First-principles data

TaNbC2 in #174 was studied in PET-MAD-S 1.6 (machine-learned potential), where its volume of the unit cell equals 146.1 Å³ and its number of atoms in the cell equals 12.

Within MS2, KGaPH in #156 is found to have a volume of the unit cell of 80.78 Å³ and a number of formula units Z of 1.

Within rev-vdW-DF2, ZnSnO2 in #99 is found to have a volume of the unit cell (Z = 1) of 69.03 Å³.

Ti3NiSi4 in #6 was studied in LDA, where its volume of the unit cell equals 107.9 Å³ and its number of formula units Z equals 1.